DFT results

formula	symmetry	system	functional	remark	result
(10-11)-oriented rhombohedral Co7Pt6 surface	R-3m, No. 166	8.1 Å film	DFT (PBEsol)	-	near-Fermi-level density of states (DOS, window half-width ≈ 0.2 eV) 1.131 states/eV per atom; spin polarisation near the Fermi level -73.85 %; maximum atom-resolved spin moment 2.016 Bohr magnetons
BaPtBiO6	P312	-1% uniaxial strain along [11-20]	DFT (PBEsol)	-	near-Fermi-level density of states (DOS, window half-width ≈ 0.2 eV) 0.831 states/eV per atom; E(ε) − E(0) 0.434 meV per atom; stress along the uniaxial loading direction (positive for tension) -0.827 GPa
trigonal ordered Zr0.5Ti0.5As	P-3m1, No. 164	-	SG4	-	near-Fermi-level density of states (DOS, window half-width ≈ 0.2 eV) 0.365 states/eV per atom
Mg2La2Pd	I4/mmm	+3% biaxial strain in the (001) plane	vdW-DF-C09	doubtful	near-Fermi-level density of states (DOS, window half-width ≈ 0.2 eV) 0.898 states/eV per atom
rhombohedral CSi7	R3m, No. 160	-	HSE06 hybrid DFT	-	near-Fermi-level density of states (DOS, window half-width ≈ 0.2 eV) 0.018 states/eV per atom
(110)-oriented monoclinic Ba3Ag2Zn4 surface	C2/m, No. 12	8.6 Å film	r2SCAN meta-GGA	-	near-Fermi-level density of states (DOS, window half-width ≈ 0.2 eV) 0.644 states/eV per atom
CaCu4Zn4	I4/m	(101) surface, 15.1 Å film	HSE03	-	near-Fermi-level density of states (DOS, window half-width ≈ 0.2 eV) 0.346 states/eV per atom
(110)-oriented monoclinic Ca8Ga2Si surface	C2/m, No. 12	9.9 Å film	HSE06 hybrid DFT	-	near-Fermi-level density of states (DOS, window half-width ≈ 0.2 eV) 0.391 states/eV per atom
BaY	Cmmm	-	DFT-LDA	-	near-Fermi-level density of states (DOS, window half-width ≈ 0.2 eV) 2.155 states/eV per atom; Fermi velocity averaged over the Fermi surface 1.846 10⁵ m/s
orthorhombic BaCaIrAgN	Imma, No. 74	+0.5% biaxial strain in the (001) plane	DFT (PBEsol)	-	near-Fermi-level density of states (DOS, window half-width ≈ 0.2 eV) 0.406 states/eV per atom; E(ε) − E(0) 0.692 meV per atom; direction-averaged in-plane stress σip (positive for tension) 1.014 GPa
tetragonal LaOs2Ge2	I4/mmm, No. 139	on the lattice of PuOs2Ge2	PBEsol+SOC	-	near-Fermi-level density of states (DOS, window half-width ≈ 0.2 eV) 0.563 states/eV per atom
Ba2PdNiSb2	P-6m2	-	HSE06 hybrid DFT	-	near-Fermi-level density of states (DOS, window half-width ≈ 0.2 eV) 0.559 states/eV per atom; spin polarisation near the Fermi level -38.64 %; maximum atom-resolved spin moment 0.200 Bohr magnetons